Simulation summary

Cs3Tl2PuO6 (C2/m)
functional: r2SCAN
volume of the conventional unit cell: 530.6 Å³
number of formula units Z: 2
volume per atom: 22.11 Å³

Cd3Zn2S3Se2 (Cm, monoclinic)
functional: PBEsol
volume of the unit cell (20 atoms): 473.2 Å³

Mg2SnGe5O8 (Pm)
functional: PBEsol
volume of the conventional unit cell: 214.7 Å³
number of atoms in the cell: 16
volume per atom: 13.42 Å³

Hg2Sn2Sb3As (C2, monoclinic)
functional: r²SCAN+rVV10
cell volume V: 522.9 Å³
number of formula units Z: 2